DFT results

When orthorhombic Co₂Mn₃O₈ (Pmn2₁, No. 31) is calculated with PBEsol+DMFT at 600 K, the DMFT magnetic-ion character of the band-edge states (lesser of the two edge values, 0 if there is no gap or a broad band defines it) is 28 %.
We ran PBEsol on monoclinic Rb₂TeBr₄I₂ (C2/m, No. 12) and found that its lowest zone-center optical phonon frequency (negative if imaginary) is 22.80 cm⁻¹, its ⟨ε_∞⟩ is 4.693 and its orientationally averaged refractive index in the long-wavelength limit is 2.166.